DFT results

* Fm-3m ZrO2(111)/F-43m BP(111)B junction, fit 2: r²SCAN+rVV10 with HSE06 band edges valence offset (film less substrate) -3.21 eV, conduction offset (film less substrate) -0.166 eV
* TiIrPtZn (I-4m2, no. 119): r2SCAN meta-GGA shear modulus 95.8 GPa, Young's modulus 252 GPa, Poisson ratio 0.32, density 14.4 g/cm³, hydrostatic bulk modulus 230 GPa, universal anisotropy index 0.83
* TlCuCoCl5 (P1, no. 1): r²SCAN+U+rVV10 mean Bader charge (Tl) 0.78 e, mean Bader charge (Cu) 1.02 e, mean Bader charge (Co) 1.23 e, mean Bader charge (Cl) -0.61 e
* (11-20) ordered CdS0.5Se0.5 surface (P3m1, no. 156), 8.4 Å thick layer: r2SCAN meta-GGA mean distance to the nearest neighbour 2.527 Å, distance between the film's outermost nuclei 6.987 Å, shortest distance between two atoms 2.465 Å